With r²SCAN with spin–orbit coupling, we obtain for Mn2NiIr (space group I-4m2) an orbital contribution to the Ir magnetic moment with spins oriented along the c axis of -0.044 μB. Calculations on orthorhombic TiCoIrPt (space group Pmmm) with r²SCAN with spin–orbit coupling yield a Co orbital moment for magnetization along the a axis of 0.066 μB. With r²SCAN with spin–orbit coupling, we obtain for cubic Y₁₂Co₆Ni (space group Im3̄) an Y orbital moment for magnetization along the a axis of -0.004 μB, a Co orbital moment for magnetization along the a axis of 0.043 μB and a Ni orbital moment for magnetization along the a axis of 0.034 μB. Calculations on tetragonal CrNiPd₂ (space group P4/mmm) with r²SCAN with spin–orbit coupling yield an orbital contribution to the Ni magnetic moment with spins oriented along the c axis of 0.053 μB, an orbital contribution to the Pd magnetic moment with spins oriented along the c axis of 0.007 μB, a Ni orbital moment for magnetization along the a axis of 0.059 μB and a Pd orbital moment for magnetization along the a axis of 0.006 μB. Calculations on monoclinic CuV₂O₆ (space group C2/c) with r²SCAN with spin–orbit coupling yield an orbital magnetic moment of copper with spins along [3 0 1̄] of 0.030 μB and an orbital magnetic moment of copper with spins along the b axis of 0.030 μB. Calculations on trigonal MnSn₂I₆ (space group P3̄1m) with r²SCAN with spin–orbit coupling yield a m_orb(Mn) for M ∥ [0 1 0.13] of 0.020 μB. With r²SCAN with spin–orbit coupling, we obtain for tetragonal Ni₉CuGa₂ (space group P4/mmm) an orbital contribution to the Cu magnetic moment with spins oriented along the c axis of 0.008 μB and a Cu orbital moment for magnetization along the a axis of 0.005 μB. Calculations on cubic MnRuRhSi (space group F4̄3m) with r²SCAN with spin–orbit coupling yield an orbital magnetic moment of ruthenium with spins along [1 1̄ 1] of -0.014 μB and an orbital magnetic moment of ruthenium with spins along [110] of -0.012 μB. With r²SCAN with spin–orbit coupling, we obtain for orthorhombic CrFe₅Pt₆ (space group Cmmm) an orbital contribution to the Cr magnetic moment with spins oriented along the c axis of 0.014 μB and an orbital magnetic moment of chromium with spins along the b axis of 0.034 μB. With r²SCAN with spin–orbit coupling, we obtain for cubic CrF₃ (space group Pm3̄m) a Cr orbital moment for magnetization along the a axis of -0.029 μB. With r²SCAN with spin–orbit coupling, we obtain for monoclinic Ac₂MgCrO₆ (space group P2₁/c) an orbital magnetic moment of chromium with spins along the b axis of -0.007 μB. With r²SCAN with spin–orbit coupling, we obtain for cubic ScCoNiZn (space group F4̄3m) an orbital contribution to the Co magnetic moment with spins oriented along the c axis of 0.046 μB, an orbital contribution to the Ni magnetic moment with spins oriented along the c axis of 0.022 μB, a Co orbital moment for magnetization along the a axis of 0.047 μB and a Ni orbital moment for magnetization along the a axis of 0.016 μB. With r²SCAN with spin–orbit coupling, we obtain for orthorhombic VCo₅Pt₆ (space group Immm) an orbital contribution to the V magnetic moment with spins oriented along the c axis of -0.002 μB. Calculations on monoclinic Ti₄VMn (space group C2/m) with r²SCAN with spin–orbit coupling yield an orbital magnetic moment of vanadium with spins along the b axis of -0.019 μB. With r²SCAN with spin–orbit coupling, we obtain for Ti3CrPt12 (space group P4/mmm) an orbital contribution to the Cr magnetic moment with spins oriented along the c axis of 0.053 μB. With r²SCAN with spin–orbit coupling, we obtain for cubic TaFe₄Ni (space group F4̄3m) a Ta orbital moment for magnetization along the a axis of -0.049 μB, a Fe orbital moment for magnetization along the a axis of 0.054 μB and a Ni orbital moment for magnetization along the a axis of 0.091 μB. With r²SCAN with spin–orbit coupling, we obtain for tetragonal Mg₂CrF₆ (space group P4₂/mnm) an orbital contribution to the Cr magnetic moment with spins oriented along the c axis of -0.026 μB. With r²SCAN with spin–orbit coupling, we obtain for tetragonal BaCrRuP₂ (space group I4̄m2) an orbital contribution to the Ru magnetic moment with spins oriented along the c axis of -0.005 μB, an orbital contribution to the P magnetic moment with spins oriented along the c axis of 0.003 μB, a Ru orbital moment for magnetization along the a axis of -0.005 μB and a P orbital moment for magnetization along the a axis of 0.001 μB. With r²SCAN with spin–orbit coupling, we obtain for monoclinic Co₃Ni₂Ir₄ (space group C2/m) a m_orb(Ni) for M ∥ [0.15 0 1] of 0.054 μB. With r²SCAN with spin–orbit coupling, we obtain for orthorhombic ZrTaCo₂ (space group Amm2) a Ta orbital moment for magnetization along the a axis of -0.008 μB, an orbital magnetic moment of zirconium with spins along the b axis of 0.000 μB and an orbital magnetic moment of tantalum with spins along the b axis of -0.003 μB. With r²SCAN with spin–orbit coupling, we obtain for tetragonal CoPd₅Cu₄ (space group P4/mmm) a Co orbital moment for magnetization along the a axis of 0.090 μB. With r²SCAN with spin–orbit coupling, we obtain for tetragonal WMnCo₂ (space group P4/mmm) an orbital contribution to the Mn magnetic moment with spins oriented along the c axis of 0.019 μB, an orbital contribution to the Co magnetic moment with spins oriented along the c axis of 0.082 μB and a Co orbital moment for magnetization along the a axis of 0.072 μB. Calculations on rhombohedral Sc₄Co₂CuGa (space group R3̄m) with r²SCAN with spin–orbit coupling yield an orbital contribution to the Co magnetic moment with spins oriented along the c axis of 0.052 μB, an orbital contribution to the Cu magnetic moment with spins oriented along the c axis of -0.002 μB, a Co orbital moment for magnetization along the a axis of 0.052 μB and a Cu orbital moment for magnetization along the a axis of -0.002 μB. Calculations on monoclinic Ag₂Cr₂AsS₆ (space group C2/m) with r²SCAN with spin–orbit coupling yield an orbital magnetic moment of chromium with spins along the b axis of -0.022 μB.